Simulation summary

Pd3InSn2 [Cmcm] / r2SCAN / n(Pd 4d) per atom summed over filled states: 9.3 / centre of gravity of the occupied Pd 4d states with respect to the Fermi energy: -3.46 eV / n(In 5s) per atom summed over filled states: 1.3 / centre of gravity of the occupied In 5s states with respect to the Fermi energy: -5.44 eV / n(In 5p) per atom summed over filled states: 1.8 / centre of gravity of the occupied In 5p states with respect to the Fermi energy: -3.19 eV
La2AsBr2 [P-3m1] / r²SCAN+rVV10 / wavelength of the dip in R(λ): 610 nm / dip reflectance: 13 %
C$_{12}$H$_{12}$CdO$_6$ [C2/c] / r²SCAN+rVV10 / first-neighbor distance r(H–O): 0.98 angstrom / first-neighbor distance r(H–C): 1.08 angstrom / first-neighbor distance r(C–O): 1.27 angstrom / smallest carbon–carbon separation d$_{min}$: 1.34 angstrom / first-neighbor distance r(Cd–O): 2.21 angstrom
PrTaO4 [P21/c] / r2SCAN / bulk elastic modulus: 150 GPa
Ga$_{0.6875}$Al$_{0.3125}$P/GaP grown on GaP(001) / HSE06 with spin–orbit coupling / conduction band offset of GaP with respect to Ga0.6875Al0.3125P: 0.182 eV / valence band offset of Ga0.6875Al0.3125P with respect to GaP: -0.181 eV / calculated band gap E$_g$ of Ga0.6875Al0.3125P: 2.218 eV / calculated band gap E$_g$ of GaP: 2.218 eV
C$_9$H$_{11}$BrN$_2$O$_4$ [P2$_1$] / HSE06 / calculated bandgap: 4.06 eV
Ta$_2$La$_3$N$_5$Se$_2$ [I4/mmm], holes / r²SCAN with spin–orbit coupling (remark: The undoped crystal's own electrons and holes change the coefficient by 10 μV/K or more up to 10¹⁹ per cm³ at 600 K and up to 10²⁰ at 900 K, and the second set's often at heavier doping and lower temperature too. Those values, of which some even have their sign reversed, hang on the gap, and on giving electrons and holes the same relaxation time. r2SCAN usually makes a gap too narrow. HSE06 gives these bands a gap of 0.72 eV) / (PF/τ)_max (300 K, abs(S) ≥ 100 μV/K): 4.1 ×10¹⁰ W/(m K² s) / (PF/τ)_max (600 K, abs(S) ≥ 100 μV/K): 14 ×10¹⁰ W/(m K² s)
cubic scandium oxide [Ia-3] / HSE06 / lattice thermal conductivity along the a axis at room temperature from the Boltzmann transport equation with HSE06: 14.25 W m⁻¹ K⁻¹ / HSE06 phonon thermal conductivity in the b direction at room temperature from Boltzmann transport theory: 14.25 W m⁻¹ K⁻¹ / c-axis lattice thermal conductivity at room temperature from the Boltzmann transport equation with HSE06: 14.25 W m⁻¹ K⁻¹ / phonon mean free path at 50% cumulative lattice thermal conductivity at room temperature (BTE, HSE06): 71.8 nm / orientation-averaged phonon thermal conductivity at room temperature excluding phonon-isotope scattering (BTE with the HSE06 hybrid functional): 14.29 W m⁻¹ K⁻¹ / four-phonon scattering fraction for heat-carrying phonons at room temperature (BTE, HSE06): 2.0 % [lab value: thermal conductivity = 16.5 W/(m K) (bixbyite, 303 K, undoped), thermal conductivity = 18 W/(m K) (single crystal, undoped)]